Computed values

DFT (r2SCAN) predicts that Ba3AgBi2O9 (No. 164) has a Re εr at 633 nm wavelength of 2.3 and an imaginary part of the dielectric function at 633 nm of 4.7. DFT (r2SCAN) predicts that Ba2ZnGa3Ge4 (P-4m2) has a Re εr at 633 nm wavelength of 8.3 and an imaginary part of the dielectric function at 633 nm of 24. DFT (r2SCAN) gives Nb4Rh5Ga (No. 47) a Re εr at 633 nm wavelength of -1.5 and an imaginary part of the dielectric function at 633 nm of 31. DFT (r2SCAN) gives Mn3Co4Ge (No. 139) an imaginary part of the dielectric function at 633 nm of 11. DFT (r2SCAN) gives Sr3GaAl3 (No. 12) a Re εr at 633 nm wavelength of 0.41 and an imaginary part of the dielectric function at 633 nm of 16. DFT (r2SCAN) gives IrSb (P63/mmc) a Re εr at 633 nm wavelength of -6.3 and an imaginary part of the dielectric function at 633 nm of 13. DFT (r2SCAN) predicts that Ca3Ga9Al2 (No. 71) has a Re εr at 633 nm wavelength of -2.6 and an imaginary part of the dielectric function at 633 nm of 32. DFT (r2SCAN) predicts that MgNiRhGa (F-43m) has a Re εr at 633 nm wavelength of -2.1 and an imaginary part of the dielectric function at 633 nm of 16. DFT (r2SCAN) predicts that Ca2Rh4GeAs3 (No. 115) has a Re εr at 633 nm wavelength of -6.8 and an imaginary part of the dielectric function at 633 nm of 12. DFT (r2SCAN) gives Y2CuAl3 (No. 194) a Re εr at 633 nm wavelength of -0.13 and an imaginary part of the dielectric function at 633 nm of 20. DFT (r2SCAN) gives Ti6CON (P42nm) a Re εr at 633 nm wavelength of 4.6 and an imaginary part of the dielectric function at 633 nm of 20. r²SCAN+rVV10 predicts that Ba2YAg3Bi4 (No. 115) has a Re εr at 633 nm wavelength of 5.6 and an imaginary part of the dielectric function at 633 nm of 14. DFT (r2SCAN) predicts that HoPtGe2 (Immm) has a Re εr at 633 nm wavelength of 6.5 and an imaginary part of the dielectric function at 633 nm of 20. DFT (r2SCAN) gives LaZnSn (No. 194) a Re εr at 633 nm wavelength of 1.0 and an imaginary part of the dielectric function at 633 nm of 13. DFT (r2SCAN) gives AuPb2 (No. 140) a Re εr at 633 nm wavelength of -8.8 and an imaginary part of the dielectric function at 633 nm of 30. r²SCAN+rVV10 predicts that KNp2Se6 (No. 71) has a Re εr at 633 nm wavelength of 6.9 and an imaginary part of the dielectric function at 633 nm of 2.1. DFT (r2SCAN) gives La4Ir3Ga16 (No. 123) a Re εr at 633 nm wavelength of 0.41 and an imaginary part of the dielectric function at 633 nm of 27. DFT (r2SCAN) predicts that Ti2TlC MAX phase has a Re εr at 633 nm wavelength of 4.9 and an imaginary part of the dielectric function at 633 nm of 23. DFT (r2SCAN) gives CsTe2O6 (Fd-3m) a Re εr at 633 nm wavelength of -0.45 and an imaginary part of the dielectric function at 633 nm of 0.89. DFT (r2SCAN) gives Y6Rh5Cu (No. 65) a Re εr at 633 nm wavelength of -5.2 and an imaginary part of the dielectric function at 633 nm of 9.8. DFT (r2SCAN) gives TlCu4Se3 (No. 123) a Re εr at 633 nm wavelength of 10 and an imaginary part of the dielectric function at 633 nm of 7.8. DFT (r2SCAN) predicts that Mg2PdGa2 (No. 12) has a Re εr at 633 nm wavelength of -11 and an imaginary part of the dielectric function at 633 nm of 15. DFT (r2SCAN) predicts that LiY4Ru3 (No. 123) has a Re εr at 633 nm wavelength of -1.2 and an imaginary part of the dielectric function at 633 nm of 18. DFT (r2SCAN) gives Ir2FeAl (P4/mmm) a Re εr at 633 nm wavelength of 13 and an imaginary part of the dielectric function at 633 nm of 30.